First-principles data

Calculations on $\mathrm{Au_{Zn}}$ (9-fold site) in Ba$_{2}$Zn$_{2}$Al (C2/m, no. 12) (substituted fraction x = 1/12) with HSE06 (remark: doubtful: it relaxed to a cell whose proportions differ from the given one's by over 8%) yield a near-Fermi-level density of states (DOS, window half-width ≈ 0.4 eV) of 0.672 states/eV per atom.
Calculations on neutral $\mathrm{V_{Pt}}$ (5-fold site) in Ca$_{2}$ZrPt$_{3}$Ge$_{4}$ (P$\bar{4}$m2, no. 115) (30-atom supercell) with OFR2 yield a near-Fermi-level density of states (DOS, window half-width ≈ 0.4 eV) of 0.450 states/eV per atom.
Calculations on Al2TaC2 (C2/c) with HSE06 yield a near-Fermi-level density of states (DOS, window half-width ≈ 0.4 eV) of 0.214 states/eV per atom.
With optB88-vdW, we obtain for Pt$_{5}$S$_{3}$Se$_{5}$Te$_{2}$ (P3m1, no. 156) (at p = 6 GPa) a near-Fermi-level density of states (DOS, window half-width ≈ 0.4 eV) of 0.291 states/eV per atom.
Calculations on ordered W$_{0.2}$Mo$_{0.8}$Rh (P4/mmm, no. 123) with WC yield a near-Fermi-level density of states (DOS, window half-width ≈ 0.4 eV) of 0.645 states/eV per atom.
With HISS, we obtain for Sc3Ag3VSe8 (R-3m) a near-Fermi-level density of states (DOS, window half-width ≈ 0.4 eV) of 0.326 states/eV per atom, a spin polarization around the Fermi energy of 11.77 % and a largest atomic spin magnetic moment of 1.973 μ_B.
Calculations on neutral $\mathrm{H_{i}}$ in Mn$_{2}$RhSe$_{4}$ (P1, no. 1) (35-atom supercell) with r2SCAN yield a near-Fermi-level density of states (DOS, window half-width ≈ 0.4 eV) of 0.345 states/eV per atom, a spin polarization around the Fermi energy of -33.98 %, a total magnetic moment per cell of 3.619 μ_B and a largest atomic spin magnetic moment of 4.295 μ_B.
With r2SCAN, we obtain for Sn substituting for Zn in Ca5Zn2Al (Fmmm) (1 in 8) a near-Fermi-level density of states (DOS, window half-width ≈ 0.4 eV) of 0.759 states/eV per atom.